Calculated properties

r2SCAN+rVV10 predicts that NpScRb2Se4 (No. 10) has a volume of 29.6 Å³ per atom.

r2SCAN with HSE06 band edges predicts that H_i in Dy2OS2 (No. 14) (growth conditions giving the lowest defect formation energy) has a formation energy with Fermi level in mid gap of 1.79 eV.

DFT (r2SCAN) predicts that ThGeO4 (No. 88) has a mean phonon frequency (Th) of 126 cm-1, a mean phonon frequency (Ge) of 295 cm-1 and a mean phonon frequency (O) of 438 cm-1.

DFT (r2SCAN) predicts that CrV3Se6 (P-1) has an electrons per atom (filled shells, Cr 3d) of 4.8, a band centre from the Fermi level (filled shells, Cr 3d) of -2.65 eV, an electrons per atom (filled shells, V 3d) of 3.7, a band centre from the Fermi level (filled shells, V 3d) of -1.96 eV, an electrons per atom (filled shells, Se 4p) of 4.6 and a band centre from the Fermi level (filled shells, Se 4p) of -3.33 eV.

DFT (LDA) predicts that ordered KPbAs0.5Sb0.25P0.25 (No. 8) has a theoretical band gap of 0.45 eV.

DFT (r2SCAN) predicts that MgVFe4 (F-43m) has a permittivity at 633 nm (ε1) of -3.3 and a permittivity at 633 nm (ε2) of 25.

DFT (r2SCAN) predicts that Sn2CuCoSc2 (No. 26) has a net moment of 0.00 μB per atom.

r2SCAN+rVV10 gives cubic K2TeCl6 a theoretical least direct gap with spin-orbit coupling of 2.79 eV.

hybrid DFT (HSE06) gives C2H14CuF8N2O4V2 (No. 2) a theoretical band gap of 3.45 eV.

r2SCAN0 predicts that ordered Sc0.5In0.25Al0.25N (No. 65) has a theoretical band gap of 3.09 eV.

r2SCAN+D4 predicts that ordered Bi2Se1.5S1.5 (No. 26) has a volume of 26.8 Å³ per atom.

WC+SOC gives Mg2TaIn (P4/mmm) a density of states within about 0.2 eV of the Fermi level of 0.384 states/eV per atom and a mean Fermi velocity of 4.624 10⁵ m/s.

DFT (r2SCAN) predicts that GeAs2O7 (No. 2) has an electron density of states mass of 0.45 m_e, an effective density of conduction states at 300 K of 7.6e+18 per cm³, a distance to the next conduction band of 1.98 eV, a hole mass of 5.8 m_e, a hole density of states mass of 6.5 m_e and an effective density of valence states at 300 K of 4.2e+20 per cm³.

r2SCAN+rVV10 predicts that the (011) surface of BaAu2GeTe4 (I222) (ending in Ba over Te) has a work function of 2.81 eV.

HSE06+SOC gives Al3Ru4B2 (No. 123) a undoped conductivity over relaxation time (300 K) of 220 ×10¹⁸ per Ω m s, a undoped conductivity over relaxation time (600 K) of 220 ×10¹⁸ per Ω m s and a undoped conductivity over relaxation time (900 K) of 220 ×10¹⁸ per Ω m s.

DFT (r2SCAN) gives RuTmGe (No. 62) a plasma energy (a) of 2.3 eV, a plasma energy (b) of 3.9 eV and a plasma energy (c) of 3.2 eV.

r2SCAN+rVV10 predicts that MnGeOSe (No. 129) has a distance to the next valence band of its spin of 0.27 eV.

DFT (r2SCAN) predicts that WFe2Be (Fm-3m) has a states at the Fermi level per eV per atom of its element (W 5d) of 0.12 and a states at the Fermi level per eV per atom of its element (Fe 3d) of 0.51.

DFT (r2SCAN) gives Pt4HfMgSi2 (No. 38) (remark: metallic, and in good metals electrons carry most of the heat) a bulk over shear modulus of 2.79, a longitudinal sound speed of 4.56 km/s, a transverse sound speed of 2.24 km/s, a mean sound speed of 2.52 km/s, a Debye temperature of 299 K and a minimum lattice thermal conductivity of 0.80 W/(m K).

r2SCAN+SOC predicts that electron carriers in cubic spinel In5AgS8 (No. 216) (remark: The undoped crystal's own electrons and holes change the coefficient by 10 μV/K or more up to 10¹⁸ per cm³ at 600 K and up to 10¹⁹ at 900 K, and the second set's often at heavier doping and lower temperature too. Those values hang on the gap, and on giving electrons and holes the same relaxation time. r2SCAN usually makes a gap too narrow. HSE06 gives these bands a gap of 0.95 eV) has a highest power factor over relaxation time (300 K) of 1.4 ×10¹⁰ W/(m K² s), a highest power factor over relaxation time (600 K) of 3.8 ×10¹⁰ W/(m K² s) and a highest power factor over relaxation time (900 K) of 6.8 ×10¹⁰ W/(m K² s).

Measurements on Cu2GeS3 (high-temperature cubic, F-43m) find a longitudinal speed of sound of 5.66 km/s (polycrystal, ultrasonic). DFT-PBEsol gives Cu2GeS3 (Imm2) a density of states within about 0.2 eV of the Fermi level of 0.092 states/eV per atom, a shear modulus (Hill average) of 34.82 GPa, a Young's modulus (Hill average) of 91.95 GPa, a Poisson's ratio (Hill average) of 0.320, a longitudinal speed of sound in a polycrystal of 5.375 km/s and a transverse speed of sound in a polycrystal of 2.764 km/s.

r2SCAN+rVV10 gives Ca2MgO2Br2 (I4/mmm) a hole mass (in the ab plane) of 1.1 m_e.

hybrid DFT (HSE06) gives Sc_Zr–Cl_O in m-ZrO2 (remark: shallow levels aren't counted) a lowest stable charge of -1 e.

r2SCAN+rVV10 predicts that K6H4S (No. 63) has a mean Bader charge (K) of 0.78 e, a mean Bader charge (H) of -0.78 e and a mean Bader charge (S) of -1.53 e.